| Crystal | Symmetry | Functional | Theoretical absorption onset relative to the band gap [eV] | Energy at which direct absorption first reaches 10 per micrometre [eV] | 589 nm absorption coefficient due to k-conserving transitions [per μm] | Photovoltaic efficiency limit of a 0.5 μm film from direct optical transitions [%] |
|---|---|---|---|---|---|---|
| Bi2CaBa2 | #72 | r²SCAN shifted to the HSE06 gap + spin-orbit coupling | 0.11 | 1.77 | 27 | 23.7 |